First-principles data

Within r2SCAN meta-GGA, BaPtO3 (P63cm) is found to have a bandgap pressure coefficient α<sub>P</sub> of 6.1 meV/GPa, a theoretical volume deformation potential of the band gap a<sub>V</sub> of -0.46 eV, a theoretical hydrostatic deformation potential of the lowest direct gap (dE/d ln V) of -1.21 eV and a K of 75.0 GPa. Within r2SCAN meta-GGA, TaW3Mo4 (Immm) is found to have an average imaginary part of the interband relative permittivity (800–2500 nm) of 30.